Calculated properties

compound	space group	theory	energy above hull [meV/atom]	cohesive energy [eV/atom]	density [g/cm³]
C14H22Cl4N4	P-1	r2SCAN+rVV10	185	4.42	1.46
Rb2SeBr4	I4/mmm	r2SCAN+rVV10	39	2.68	3.69
Mg3CuK4F12	Im-3m	r2SCAN	14	4.41	3.39
C13H13BrO3	Cc	r2SCAN+rVV10	243	4.87	1.77